Simulation summary

Task: estimate the PET-OMat-S (machine-learned potential) result for RuRhNiAg in Cmm2, #35.
Answer: unit-cell volume 114.8 Å³ and number of formula units Z 2

Q: What does r²SCAN+rVV10 give for BaCuSb in P6₃/mmc, #194?
A: The unit-cell volume is 172.6 Å³ and the number of formula units Z is 2.

Q: What does DFT (PBEsol) give for BaNaSF in P4/nmm?
A: The unit-cell volume (8 atoms) is 175.2 Å³ and the volume per atom is 21.91 Å³.

Q: What does r²SCAN+U give for NiAl₂O₃(O₂) in C2/c, #15?
A: The unit-cell volume (160 atoms) is 1408 Å³.